Calculated properties

- Ca2LaRu in Cmcm: r2SCAN+rVV10 mean Ca Bader volume 20.3 Å³, mean La Bader volume 39.6 Å³, mean Ru Bader volume 43.1 Å³
- RbK2MgCl5 in Immm: r2SCAN+rVV10 mean Rb Bader volume 29.2 Å³, mean K Bader volume 21.0 Å³, mean Mg Bader volume 5.4 Å³, mean Cl Bader volume 33.7 Å³
- Na$_{5}$InS$_{4}$ in P2$_{1}$/m: r2SCAN meta-GGA mean Na Bader volume 10.0 Å³, mean In Bader volume 19.3 Å³, mean S Bader volume 40.6 Å³
- Hf$_{3}$Co in Imm2: r2SCAN meta-GGA mean Hf Bader volume 19.0 Å³, mean Co Bader volume 20.0 Å³
- YPt$_{6}$In in P4/mmm: r2SCAN meta-GGA mean Y Bader volume 12.0 Å³, mean Pt Bader volume 18.1 Å³, mean In Bader volume 12.9 Å³
- Y$_{6}$Ag$_{2}$In in Immm: r2SCAN meta-GGA mean Y Bader volume 23.3 Å³, mean Ag Bader volume 34.2 Å³, mean In Bader volume 47.1 Å³
- Y$_{2}$Rh$_{2}$Cu in Immm: r2SCAN meta-GGA mean Y Bader volume 15.4 Å³, mean Rh Bader volume 24.1 Å³, mean Cu Bader volume 17.1 Å³
- NbMnFeSn in F$\bar{4}$3m: r2SCAN meta-GGA mean Nb Bader volume 15.8 Å³, mean Mn Bader volume 13.3 Å³, mean Fe Bader volume 13.6 Å³, mean Sn Bader volume 19.4 Å³
- Lu$_{3}$NiGa$_{5}$ in P$\bar{6}$2m: r2SCAN meta-GGA mean Lu Bader volume 15.2 Å³, mean Ni Bader volume 16.6 Å³, mean Ga Bader volume 19.9 Å³
- C$_{15}$H$_{16}$N$_{2}$OS in P2$_{1}$: r2SCAN+rVV10 mean C Bader volume 9.5 Å³, mean H Bader volume 6.4 Å³, mean O Bader volume 18.9 Å³, mean N Bader volume 13.4 Å³, mean S Bader volume 26.8 Å³
- Hf$_{2}$Ni in C2/m: r2SCAN meta-GGA mean Hf Bader volume 17.8 Å³, mean Ni Bader volume 18.8 Å³
- Ge4Se9 in Pca21: r2SCAN+rVV10 mean Ge Bader volume 15.2 Å³, mean Se Bader volume 35.1 Å³